r²SCAN run on MgNi6Ga6 in P6/mmm, no. 191 finished: unit cell volume (13 atoms) = 169.9 Å³
r²SCAN+D3(BJ)-ATM run on ScIn3AlN5 in R3m, no. 160 finished: unit cell volume (hexagonal axes) = 426.8 Å³, number of atoms in the cell = 30